First-principles data

Q: What does rMS-RPBEl give for Hf₄Pt₃Co (Pm)?
A: The formation energy is -0.98 eV/atom.

Q: What does r2SCAN give for Ba₄MgSe₅ (R-3m)?
A: The formation energy is -2.13 eV/atom.

Q: What does mBEEF give for Cu₂ZnSnSeS₃ (Cm) (remark: doubtful: it includes the strain energy of another functional's geometry)?
A: The formation energy is -0.46 eV/atom.

Task: estimate the r2SCANh result for Ga₁₆SbAs₁₁P₄ (I-42m).
Answer: formation energy -0.47 eV/atom

Task: estimate the r2SCAN+rVV10 result for K2EuBr4 (Pbam).
Answer: formation energy -2.13 eV/atom

Task: estimate the r2SCAN result for SrTl (Pm-3m).
Answer: formation energy -0.52 eV/atom

Q: What does TM give for PtPdSi₂ (P4/mmm)?
A: The formation energy is -0.35 eV/atom.

Q: What does HSE06 give for LiAlW₂O₈ (P-3m1)?
A: The formation energy is -2.34 eV/atom.

Task: estimate the r2SCAN result for Hf2ZrFe3 (P4/mmm).
Answer: formation energy -0.09 eV/atom

Q: What does r2SCAN+rVV10 give for Ni₂Sb₂Te₅ (P3m1)?
A: The formation energy is -0.16 eV/atom.

Task: estimate the r2SCAN result for V₂Ni₃Si (P6₃/mmc).
Answer: formation energy -0.43 eV/atom

Q: What does r2SCAN give for K₃LuSi₂O₇ (P6₃/mmc)?
A: The formation energy is -2.94 eV/atom.